1. GaAl2As3 [P3m1]: GFN1-xTB (tight binding) cell volume V 134.6 Å³, number of formula units Z 1
2. Pd2Al [Pnma]: revPBE volume of the conventional unit cell (Z = 4) 179.6 Å³, volume per atom 14.97 Å³
3. Ti3Fe3B [Fd-3m]: DFT-PBE volume of the unit cell 1460 Å³, number of formula units Z 16
4. Hf2TiV6Mn3 [Immm]: DFT-PBEsol unit cell volume 328.6 Å³, number of atoms in the cell 24, volume per atom 13.69 Å³
5. Eu2NdPt9 [R-3m]: PBE+U unit cell volume (hexagonal axes, 36 atoms) 697.0 Å³
6. Ni7RhAs7Se8S [P1]: OFR2 cell volume V (24 atoms) 393.1 Å³
7. hexagonal cadmium selenide: r2SCAN+D3(BJ) unit-cell volume 113.2 Å³, number of atoms in the cell 4, volume per atom 28.30 Å³
8. Y4SnSiS2 [I-4m2]: DFT-r2SCAN cell volume 394.4 Å³, number of atoms in the cell 16
9. K2NaInBi2 [Ibam]: r2SCAN+rVV10 unit-cell volume 852.0 Å³, number of atoms in the cell 24
10. KCaBr5 [Pnma]: HSEsol volume of the conventional unit cell 1062 Å³, number of atoms in the cell 28
11. As2S3 (arsenic(III) sulfide) [C2]: SevenNet-l3i5+D3(BJ) (machine-learned potential) unit-cell volume 224.0 Å³, number of atoms in the cell 10
12. TiMoN2 [P-3m1]: DFT-PBE unit cell volume (Z = 1) 39.60 Å³, volume per atom 9.900 Å³
13. Ge2Si5C5 [Cm]: PET-OMat-S (machine-learned potential) volume of the conventional unit cell (Z = 2) 387.2 Å³
14. Ge3Si3N8 [Pm]: DFT (LDA) unit cell volume 157.9 Å³, number of atoms in the cell 14
15. Ca2AuC6 [P-3m1]: DFT-r2SCAN unit cell volume (Z = 1) 127.5 Å³, volume per atom 14.17 Å³
16. Pt3Al5 [C2/m]: EAM (force field) (remark: doubtful: it relaxed to a cell whose proportions differ from the given one's by over 8%) unit-cell volume 245.2 Å³, number of formula units Z 2, volume per atom 15.32 Å³
17. YZnPb2 [P4/nmm]: PET-OMAD-S (machine-learned potential) unit cell volume 193.5 Å³, number of formula units Z 2
18. Al4NAs2Sb [Pmm2]: DFT-r2SCAN volume of the conventional unit cell (8 atoms) 161.4 Å³, volume per atom 20.17 Å³
19. La2CCl2 [P-3m1]: PET-OMat-S+D3(BJ) (machine-learned potential) volume of the unit cell (Z = 1) 127.7 Å³
20. Zr6Co2Cu [Immm]: DFT-r2SCAN unit cell volume 689.0 Å³, number of atoms in the cell 36
21. Y8Ge3BiTe4 [R-3m]: r2SCAN+rVV10 unit-cell volume (hexagonal axes) 1351 Å³, number of formula units Z 3
22. Sc2SSe2 [Immm]: mBEEF unit cell volume 238.7 Å³, number of formula units Z 2
23. RbVFeO6 [Imma]: PET-OMat-S (machine-learned potential) volume of the unit cell (Z = 4) 492.8 Å³, volume per atom 13.69 Å³
24. cubic perovskite potassium magnesium fluoride: r2SCAN+D4 volume of the unit cell (5 atoms) 62.26 Å³